DFT results

[DFT (r2SCAN)] iron-cobalt-zirconium-boron glass (61 at.% Fe, 19 at.% Co, 14 at.% Zr and 6 at.% B) (remark: a learned potential made the glass; this method failed its lab check): vibrational thermal conductivity at 300 K = 0.82 W/(m K)
[DFT (r2SCAN)] iron-cobalt-boron-phosphorus glass (54 at.% Fe, 20 at.% Co, 9 at.% B and 17 at.% P) (remark: a learned potential made the glass; this method failed its lab check): vibrational thermal conductivity at 300 K = 0.83 W/(m K)
[DFT (r2SCAN)] iron-cobalt-boron glass (83 at.% Fe, 5 at.% Co and 12 at.% B) (remark: a learned potential made the glass; this method failed its lab check): vibrational thermal conductivity at 300 K = 0.96 W/(m K)
[DFT (r2SCAN)] cobalt-iron-boron glass (52 at.% Co, 33 at.% Fe and 15 at.% B) (remark: a learned potential made the glass; this method failed its lab check): vibrational thermal conductivity at 300 K = 0.98 W/(m K)
[DFT (r2SCAN)] iron-tungsten-boron glass (75 at.% Fe, 10 at.% W and 15 at.% B) (remark: a learned potential made the glass; this method failed its lab check): vibrational thermal conductivity at 300 K = 0.74 W/(m K)
[DFT (r2SCAN)] amorphous Co53B26Fe21 (remark: a learned potential made the glass; this method failed its lab check): vibrational thermal conductivity at 300 K = 0.92 W/(m K)
[DFT (r2SCAN)] cobalt-boron-phosphorus glass (71 at.% Co, 9 at.% B and 20 at.% P) (remark: a learned potential made the glass; this method failed its lab check): vibrational thermal conductivity at 300 K = 0.83 W/(m K)
[DFT (r2SCAN)] amorphous Co73Zr15Ni12 (remark: a learned potential made the glass; some cells are partly ordered; this method failed its lab check): vibrational thermal conductivity at 300 K = 0.87 W/(m K)
[DFT (r2SCAN)] nickel-boron glass (74 at.% Ni and 26 at.% B) (remark: a learned potential made the glass; this method failed its lab check): vibrational thermal conductivity at 300 K = 1 W/(m K)
[DFT (r2SCAN)] iron-cobalt-boron glass (84 at.% Fe, 6 at.% Co and 10 at.% B) (remark: a learned potential made the glass; this method failed its lab check): vibrational thermal conductivity at 300 K = 1 W/(m K)
[DFT (r2SCAN)] Ni4Pd glass (remark: a learned potential made the glass; this method failed its lab check): vibrational thermal conductivity at 300 K = 0.85 W/(m K)
[DFT (r2SCAN)] cobalt-iron-phosphorus glass (47 at.% Co, 30 at.% Fe and 23 at.% P) (remark: a learned potential made the glass; this method failed its lab check): vibrational thermal conductivity at 300 K = 0.85 W/(m K)